DFT results

compound & space group & system & expt. & functional & remark & result \\
\hline
BaRaCaTeO₆ & F4̄3m & - & - & DFT-PBEsol & - & static dielectric constant 18.8 \\
CdTe & P6422 & - & - & r2SCAN+rVV10 with HSE06 band edges & - & p type limit above valence band -0.06 eV \\
MgTeO₃ & Pnma & electron carriers & - & r2SCAN with spin–orbit coupling & - & Seebeck coefficient at 600 K (doping 1e+18 per cm³) -743 μV/K; Seebeck coefficient at 600 K (doping 1e+19 per cm³) -545 μV/K; Seebeck coefficient at 600 K (doping 1e+20 per cm³) -347 μV/K; Seebeck coefficient at 600 K (doping 1e+21 per cm³) -153 μV/K \\
Hf₂Nb₃Si₄ & P2₁/c & - & - & DFT-r2SCAN & - & density 8.41 g/cm³; energy above competing phases -82 meV/atom; cohesive energy 6.50 eV/atom; states at Fermi level 0.32 per eV per atom \\
Ti₈Mo₂NiPt & I4/mmm & under biaxial strain of +1.5% in the (100) plane & - & PET-OMAD-S (machine-learned potential) & - & lowest optical phonon at the zone centre (negative if imaginary) -25.16 cm⁻¹ \\
SrSiO₃ & P1̄ & silicon interstitial, in the growth limit that most favours this defect & - & r2SCAN with HSE06 band edges & - & formation energy with Fermi level in mid gap 2.80 eV \\
Zr₃Co₂Zn₉ & Immm & - & - & DFT-r2SCAN & - & electrons per atom (filled shells, Zr 4d) 3.6; band centre from the Fermi level (filled shells, Zr 4d) -1.94 eV; electrons per atom (filled shells, Co 3d) 8.0; band centre from the Fermi level (filled shells, Co 3d) -2.12 eV; electrons per atom (filled shells, Zn 3d) 9.9; band centre from the Fermi level (filled shells, Zn 3d) -7.43 eV \\
Fe₅Ni₄Si₃ & C2/m & - & - & SevenNet-0 (machine-learned potential) & doubtful: it relaxed to a cell whose proportions differ from the given one's by over 8% & formation energy -0.35 eV/atom \\
In₂S₃ & I4₁md & - & In2S3 (I41/amd): cohesive energy 3.45 eV per atom (heats of formation); In2S3 (β, I41/amd): density 4.61 g/cm³ & r2SCAN+rVV10 & - & energy above hull 108 meV/atom; cohesive energy 3.57 eV/atom; density 3.63 g/cm³ \\
B₂Cl₄ & Pbca & - & - & r2SCAN+rVV10 & - & hole mass (along c) 3.5 m_e; hole mass (along b) 4.2 m_e; hole mass (along a) 6.7 m_e \\
(101̄1)-oriented Hf₄GaN₂ surface & P6₃/mmc & - & - & DFT-r2SCAN & - & work function 3.81 eV \\
Ba2BN2F & Pnma & at 300 K & - & DFT-r2SCAN & - & frequency below which heat is carried (90%) 99 cm-1 \\
NdSe₂ & P4/nmm & - & - & DFT-r2SCAN & - & mean Bader basin volume (Nd) 18.9 Å³; mean Bader basin volume (Se) 27.7 Å³ \\
BaHgS₂ & Pmc2₁ & electron carriers & - & r2SCAN with spin–orbit coupling & - & Seebeck coefficient at 900 K (doping 1e+18 per cm³) -528 μV/K; Seebeck coefficient at 900 K (doping 1e+19 per cm³) -332 μV/K; Seebeck coefficient at 900 K (doping 1e+20 per cm³) -152 μV/K \\
MgAg₂ZrSe₄ & I4̄2m & - & - & DFT-PBEsol & - & mean electron effective mass 0.97 m_e \\
MnCo₂As & Fm3̄m & - & - & DFT-r2SCAN & - & bulk modulus 197 GPa \\